TaVN (Cm)
functional: rev-vdW-DF2
unit cell volume: 214.9 Å³
number of atoms in the cell: 18
volume per atom: 11.94 Å³

Sn6Se5 (C2/m)
functional: r2SCAN
unit cell volume (Z = 2): 605.1 Å³

Ga3BaSbO5 (C2)
functional: r2SCAN
unit cell volume (160 atoms): 2595 Å³
volume per atom: 16.22 Å³

Nb3Zr2Si4 (P2_1/c)
functional: r2SCAN
unit cell volume (18 atoms): 300.2 Å³

rhombohedral perovskite CoLaO3
functional: PBEsol
unit cell volume (hexagonal axes, Z = 6): 324.0 Å³
volume per atom: 10.80 Å³

Sb2SiO5 (Cmc21)
functional: MACE-MPA-0 (machine-learned potential)
unit cell volume: 454.3 Å³
number of atoms in the cell: 32

SnGe2Si5 (Pmm2)
functional: r2SCAN
unit cell volume: 179.0 Å³
number of atoms in the cell: 8

C15 Fe2Y
functional: PET-OMat (a learned potential that was trained on PBE), at its own relaxed structure and not DFT's
unit cell volume (24 atoms): 380.2 Å³
volume per atom: 15.84 Å³

NiLaGe3 (I4mm)
functional: r2SCAN
unit cell volume: 187.9 Å³
number of formula units Z: 2
volume per atom: 18.79 Å³

In5P4Sb (I-4)
functional: HSE06
unit cell volume: 546.4 Å³
number of atoms in the cell: 20

MnRhCuAu (I-4m2)
functional: r2SCAN
unit cell volume (8 atoms): 114.2 Å³

Zn12W11O44(SO4) (C2)
functional: r2SCANh
unit cell volume: 1572 Å³
number of formula units Z: 2
volume per atom: 10.92 Å³

NbTaCN (P3m1)
functional: PET-OMAD-S (machine-learned potential)
unit cell volume: 43.89 Å³
number of atoms in the cell: 4

ZnPdLa (Pnma)
functional: HSE06
unit cell volume: 262.9 Å³
number of atoms in the cell: 12
volume per atom: 21.91 Å³

InCuTeS (I2_12_12_1)
functional: r2SCANh
unit cell volume (16 atoms): 407.4 Å³

CsAcO2 (P-3m1)
functional: r2SCAN+rVV10
unit cell volume: 186.9 Å³
number of atoms in the cell: 8

CoAs2 (Pnnm)
functional: LDA
unit cell volume: 89.79 Å³
number of atoms in the cell: 6
volume per atom: 14.96 Å³

PdPtGe2 (Pmn2_1)
functional: PBEsol
unit cell volume (Z = 2): 128.1 Å³
volume per atom: 16.01 Å³

CdCu2GeSTe3 (Cm)
functional: SevenNet-0 (machine-learned potential)
unit cell volume: 432.8 Å³
number of atoms in the cell: 16
volume per atom: 27.05 Å³

SrVBi2 (I4/mmm)
functional: PBEsol
unit cell volume (16 atoms): 463.3 Å³

Ir2Zr2La (I4/mmm)
functional: PBEsol
unit cell volume (10 atoms): 222.3 Å³

NiCo5B2 (C2)
functional: PET-OMat-S (machine-learned potential)
unit cell volume (32 atoms): 296.1 Å³

Ga2AuLa (R-3m)
functional: HSE06
unit cell volume (hexagonal axes, Z = 3): 268.1 Å³
volume per atom: 22.34 Å³

perovskite Mn4Cu3NdO12 (Im-3)
functional: r2SCAN
unit cell volume: 384.4 Å³
number of atoms in the cell: 40